When orthorhombic RbSeO2F in Cmc21 is calculated with r2SCAN meta-GGA, the cell volume V is 368.4 Å³, the number of formula units Z is 4 and the volume per atom is 18.42 Å³.
We ran SevenNet-0 (machine-learned potential) on rhombohedral Pd3Mg2As in R-3m and found that its cell volume V (hexagonal axes, Z = 3) is 311.2 Å³.
When orthorhombic BeLaC5 in Amm2 is calculated with r2SCAN meta-GGA, the cell volume (Z = 2) is 162.0 Å³.
We ran DFT (PBEsol) on monoclinic ordered MgAl1.5In0.5O4 in Cm and found that its unit-cell volume (28 atoms) is 261.3 Å³.